DFT results

triclinic C7H7NO5U [No. 2] was studied in r²SCAN+rVV10, where its elastic constant (C45) equals 2.8 GPa, its elastic constant (C46) equals 2.3 GPa and its elastic constant (C56) equals 4.9 GPa.
Within r²SCAN, L10 MnGa [No. 123] is found to have an elastic constant (C11) of 193 GPa, an elastic constant (C12) of 50.6 GPa, an elastic constant (C13) of 66.3 GPa, an elastic constant (C33) of 156 GPa, an elastic constant (C44) of 83.0 GPa and an elastic constant (C66) of 65.2 GPa.
cubic RaSr3F8 [No. 221] was studied in r²SCAN, where its elastic constant (C11) equals 113 GPa, its elastic constant (C12) equals 45.8 GPa and its elastic constant (C44) equals 29.1 GPa.
Within r²SCAN+rVV10, monoclinic C6H6AgNO3S [No. 14] is found to have an elastic constant (C11) of 53.9 GPa, an elastic constant (C12) of 24.1 GPa, an elastic constant (C13) of 20.6 GPa, an elastic constant (C22) of 36.1 GPa, an elastic constant (C23) of 21.7 GPa and an elastic constant (C33) of 30.6 GPa.
Within r²SCAN, monoclinic cesium trivanadate [No. 11] is found to have an elastic constant (C44) of 4.9 GPa, an elastic constant (C55) of 11.6 GPa, an elastic constant (C66) of 41.3 GPa, an elastic constant (C15) of 5.7 GPa, an elastic constant (C25) of 3.7 GPa and an elastic constant (C35) of 6.0 GPa.
Within r²SCAN+rVV10, monoclinic PdSiTe3 [No. 12] is found to have an elastic constant (C11) of 31.0 GPa, an elastic constant (C12) of 11.4 GPa, an elastic constant (C13) of 12.9 GPa, an elastic constant (C22) of 104 GPa, an elastic constant (C23) of 15.3 GPa and an elastic constant (C33) of 24.9 GPa.
V4Al5 [C2/m] was studied in r²SCAN, where its elastic constant (C11) equals 205 GPa, its elastic constant (C12) equals 68.6 GPa, its elastic constant (C13) equals 48.3 GPa, its elastic constant (C22) equals 186 GPa, its elastic constant (C23) equals 112 GPa and its elastic constant (C33) equals 218 GPa.
Within r²SCAN, monoclinic Ba2Ag2Zn3 [No. 12] is found to have an elastic constant (C46) of 1.7 GPa.